Calculated properties

DFT-r2SCAN run on O4 Ru1 Ti1 in Cmmm finished: K/μ = 2.30, longitudinal wave velocity = 8.45 km s⁻¹, shear sound velocity = 4.43 km s⁻¹, vm = 4.96 km s⁻¹, ΘD = 673 K, κL,min = 2.0 W/m-K
DFT-r2SCAN run on BaSrSiO4 in P212121 finished: K/μ = 1.76, longitudinal wave velocity = 5.49 km s⁻¹, shear sound velocity = 3.12 km s⁻¹, vm = 3.47 km s⁻¹, ΘD = 421 K, κL,min = 1.1 W/m-K
DFT-r2SCAN run on weberite-type Gd3TaO7 in C222_1 finished: K/μ = 1.75, longitudinal wave velocity = 5.50 km s⁻¹, shear sound velocity = 3.13 km s⁻¹, vm = 3.48 km s⁻¹, ΘD = 432 K, κL,min = 1.1 W/m-K
r2SCAN+U+rVV10 run on Cs1 Fe1 I3 in C2/c finished: K/μ = 2.63, longitudinal wave velocity = 2.22 km s⁻¹, shear sound velocity = 1.11 km s⁻¹, vm = 1.25 km s⁻¹, ΘD = 110 K, κL,min = 0.22 W/m-K
DFT-r2SCAN run on Bi1 Ca1 O6 Ru1 in P-31c finished: K/μ = 2.10, longitudinal wave velocity = 5.22 km s⁻¹, shear sound velocity = 2.82 km s⁻¹, vm = 3.14 km s⁻¹, ΘD = 391 K, κL,min = 1.1 W/m-K
DFT-r2SCAN run on WGeAs in C2/m (remark: metallic, and in good metals electrons carry most of the heat) finished: K/μ = 1.45, longitudinal wave velocity = 5.38 km s⁻¹, shear sound velocity = 3.22 km s⁻¹, vm = 3.56 km s⁻¹, ΘD = 414 K, κL,min = 1.0 W/m-K
DFT-r2SCAN run on bismuth scandium oxide in R-3 finished: K/μ = 2.45, longitudinal wave velocity = 4.98 km s⁻¹, shear sound velocity = 2.56 km s⁻¹, vm = 2.86 km s⁻¹, ΘD = 356 K, κL,min = 0.98 W/m-K
DFT-r2SCAN run on Al5 Si1 Sr5 in P-6m2 (remark: metallic, and in good metals electrons carry most of the heat) finished: K/μ = 1.70, longitudinal wave velocity = 4.66 km s⁻¹, shear sound velocity = 2.68 km s⁻¹, vm = 2.97 km s⁻¹, ΘD = 292 K, κL,min = 0.61 W/m-K